First-principles data

formula & functional & remark & VBM of the film relative to the substrate [eV] & CBM of the film relative to the substrate [eV] \\
\hline
cubic AlSb(110)/cubic Gd$_{2}$Sn$_{2}$O$_{7}$(110) stack & r2SCAN+rVV10 with HSE06 band edges & 4f levels left out & 3.05 & 0.05 \\